Computed values

| crystal | symmetry | system | functional | result |
|---|---|---|---|---|
| TlK2PO4 | Imm2 | - | DFT-HSE06 | longest O–neighbour distance in the first coordination sphere 1.552 Å |
| ZrLaNO2 | I212121 | - | DFT-r2SCAN | longest O–neighbour distance in the first coordination sphere 2.425 Å |
| M'-LuTaO4 | P2/c | +0.75% biaxial strain in the (010) plane | DFT-r2SCAN | longest O–neighbour distance in the first coordination sphere 1.983 Å; out-of-plane strain normal to (010) -0.797 % |